DFT results

wurtzite GaN in P6₃mc, no. 186, magnesium–silicon defect pair (Mg_Ga–Si_Ga) | r2SCAN | lowest energy found relative to the nearest pair (charge 0, 4.5 Å apart) 0.22 eV